Computed values

PET-MAD-S 1.6+D3(BJ) (machine-learned potential) gives rutile SnO2 a lowest optical-branch frequency at the BZ center (negative for an imaginary mode) of 110.5 cm⁻¹.

SevenNet-0 (machine-learned potential) gives VMn2Al (space group Fm-3m, #225) a lowest optical-branch frequency at the BZ center (negative for an imaginary mode) of 141.6 cm⁻¹.

DFT-PBEsol predicts that WMoGeSi3 (space group Amm2) has a lowest optical-branch frequency at the BZ center (negative for an imaginary mode) of 151.4 cm⁻¹, an electron-phonon interaction constant lambda of 0.096 and an electron mean free path at 300 K of 34.48 nm.

DFT-r2SCAN gives Sc3SeS2 (space group Immm, #71) a lowest optical-branch frequency at the BZ center (negative for an imaginary mode) of 54.01 cm⁻¹.

DFT-r2SCAN predicts that Cs2PbF6 (space group P-3m1, #164) has a lowest optical-branch frequency at the BZ center (negative for an imaginary mode) of 57.74 cm⁻¹, a ⟨ε∞⟩ of 2.345, a direction-averaged n(0) of 1.531 and a birefringence (ne − no) of -0.025.

DFT-PBEsol predicts that SrMgZnGa2 (space group I-4m2) has a lowest optical-branch frequency at the BZ center (negative for an imaginary mode) of 89.53 cm⁻¹, an ab-plane electron-phonon resistivity at 300 K of 16.39 uOhm cm, a phonon resistivity ρph parallel to c at T = 300 K of 9.993 uOhm cm, an electron-phonon interaction constant lambda of 0.357 and an electron mean free path at 300 K of 10.51 nm.

MACE-MPA-0 (machine-learned potential) gives TiW2Pt2Al3 (space group P4mm, #99) a lowest optical-branch frequency at the BZ center (negative for an imaginary mode) of 54.66 cm⁻¹.

DFT-r2SCAN gives Ba3CaTe4 (space group Cmmm, #65) a lowest optical-branch frequency at the BZ center (negative for an imaginary mode) of 44.16 cm⁻¹, a ⟨ε∞⟩ of 5.495 and a direction-averaged n(0) of 2.344.

DFT-PBEsol gives CdMg4S4Se (space group I-4m2, #119) ((110) in-plane biaxial strain of -4.5%, no out-of-plane cell relaxation) a lowest optical-branch frequency at the BZ center (negative for an imaginary mode) of 41.53 cm⁻¹, a ⟨ε∞⟩ of 4.666 and a direction-averaged n(0) of 2.160.

DFT-PBEsol predicts that MnFePtAl (space group F-43m) has a lowest optical-branch frequency at the BZ center (negative for an imaginary mode) of 188.9 cm⁻¹.

DFT-PBEsol gives AlGa2PAs2 (space group I-4m2) (+3% uniaxial strain along [100], other dimensions held) a lowest optical-branch frequency at the BZ center (negative for an imaginary mode) of 81.08 cm⁻¹.

PBEsol+D3(BJ)-ATM predicts that chalcopyrite MgSiAs2 (at 2 GPa) has a lowest optical-branch frequency at the BZ center (negative for an imaginary mode) of 60.96 cm⁻¹.

DFT-PBEsol predicts that YZnAsO (space group R-3m, #166) has a lowest optical-branch frequency at the BZ center (negative for an imaginary mode) of 64.96 cm⁻¹.

DFT-HSE06 gives La6IrO12 (space group R-3, #148) (uniaxial ε_[0001] = +2.4%, ε⊥ = 0) a lowest optical-branch frequency at the BZ center (negative for an imaginary mode) of 80.55 cm⁻¹.

DFT-r2SCAN gives NaCdPO4 (space group I-4) (+3% biaxial strain in the (100) plane, other dimensions held) a lowest optical-branch frequency at the BZ center (negative for an imaginary mode) of 111.0 cm⁻¹, a ⟨ε∞⟩ of 2.417 and a direction-averaged n(0) of 1.555.

DFT-r2SCAN predicts that NbRh3Al2 (space group P4/mmm) (on the lattice of NbRh3Ga2) has a lowest optical-branch frequency at the BZ center (negative for an imaginary mode) of 109.7 cm⁻¹.

AM05 predicts that Sr4Zn (space group I4/mmm, #139) has a lowest optical-branch frequency at the BZ center (negative for an imaginary mode) of 49.55 cm⁻¹.

SevenNet-l3i5 (machine-learned potential) predicts that Nb4Rh (space group I4/m, #87) has a lowest optical-branch frequency at the BZ center (negative for an imaginary mode) of 105.5 cm⁻¹.

DFT-PBEsol predicts that GaAl2BAs4 (space group P3m1, #156) (at the lattice parameters of GaAl2BP4) has a lowest optical-branch frequency at the BZ center (negative for an imaginary mode) of 20.80 cm⁻¹.

PET-OMat-S (machine-learned potential) gives TaAgPtZn (space group I-4m2, #119) a lowest optical-branch frequency at the BZ center (negative for an imaginary mode) of 94.02 cm⁻¹.

SevenNet-l3i5 (machine-learned potential) gives Zr2ZnO (space group Cmcm, #63) a lowest optical-branch frequency at the BZ center (negative for an imaginary mode) of 68.40 cm⁻¹.

DFT-r2SCAN gives Co2RuSi2 (space group I4/mmm) (+1% biaxial strain in the (001) plane) a lowest optical-branch frequency at the BZ center (negative for an imaginary mode) of -66.63 cm⁻¹.

DFT-PBEsol predicts that HfZrO4 (space group Pc, #7) (-1% (001) biaxial strain) has a lowest optical-branch frequency at the BZ center (negative for an imaginary mode) of 131.4 cm⁻¹, a ⟨ε∞⟩ of 5.339 and a direction-averaged n(0) of 2.311.

DFT-HSE06 predicts that MgBeHg2Te4 (space group I-42m, #121) has a lowest optical-branch frequency at the BZ center (negative for an imaginary mode) of 33.13 cm⁻¹.